## PdAg2 in I4/mmm
r2SCAN meta-GGA results
unit cell volume (6 atoms): 98.38 Å³
volume per atom: 16.40 Å³

## Be13BCl5F24 in Cm
r2SCAN meta-GGA results
unit cell volume: 1237 Å³
number of formula units Z: 2

## NbPt3 in P4/mmm
DFT (PBEsol) results
unit cell volume: 61.80 Å³
number of formula units Z: 1

## Ti2TaAl9 in C2/m
PET-MAD-S 1.6 (machine-learned potential) results
unit cell volume: 374.6 Å³
number of formula units Z: 2
volume per atom: 15.61 Å³

## LiIrO2 in R-3m
HSE06 hybrid DFT results
volume of the conventional unit cell (hexagonal axes): 116.8 Å³
number of atoms in the cell: 12

## tetragonal Na3SbS4
r2SCAN meta-GGA results
unit-cell volume (Z = 2): 373.3 Å³
volume per atom: 23.33 Å³

## LiAl(SO4)2 in C2
r2SCAN meta-GGA results
volume of the conventional unit cell: 348.2 Å³
number of atoms in the cell: 24
volume per atom: 14.51 Å³

## Ca2Ru3O10 in C2/m
DFT (PBEsol) results
volume of the conventional unit cell (30 atoms): 367.8 Å³